DFT results

When Ag2BaTiSe4 (I222) is calculated with PBE, the magnetic moment is 0.00 μ_B/atom.
We ran r²SCAN+U on Cs$_{2}$CaCeI$_{6}$ (Fm-3m) and found that its magnetic moment is 0.20 μ_B/atom.